First-principles data

With r2SCAN, we obtain for the (001) face of ScMn2 [Cmcm, #63] (outermost layer half a layer of Mn, subsurface Sc) a vertical relaxation of surface manganese (negative towards the centre of the slab) of 0.03 angstrom.

Calculations on the (0001) face of Zr5Ge3 [P63/mcm, #193] (outermost layer half a layer of Zr, subsurface Zr3Ge3) with r2SCAN yield a vertical relaxation of surface zirconium (negative towards the centre of the slab) of -0.07 angstrom.

Calculations on the (10-14) face of InSbSe2 [R-3m, #166] (outermost layer InSbSe2, subsurface InSbSe2) with r2SCAN+rVV10 yield a vertical relaxation of surface selenium (negative towards the centre of the slab) of -0.14 angstrom, a vertical relaxation of surface antimony (negative towards the centre of the slab) of -0.18 angstrom and a vertical relaxation of surface indium (negative towards the centre of the slab) of 0.06 angstrom.

With r2SCAN+U, we obtain for the (100) face of Sr2MnSi2O7 [P-421m, #113] (outermost layer O, subsurface Sr) a vertical relaxation of surface oxygen (negative towards the centre of the slab) of -0.23 angstrom.